DFT results

Rb2Ca2Si3O9 (#7) by r2SCAN -> elastic stiffness constant C46 3.9 GPa
Y3Pd3Cu (#44) by r2SCAN -> elastic stiffness constant C44 27.0 GPa, elastic stiffness constant C55 21.2 GPa, elastic stiffness constant C66 40.4 GPa
KSb4F13 (#82) by r2SCAN -> elastic stiffness constant C16 3.7 GPa
Ba3AlHO4 (Pnma) by r2SCAN -> elastic stiffness constant C44 43.6 GPa, elastic stiffness constant C55 39.0 GPa, elastic stiffness constant C66 37.1 GPa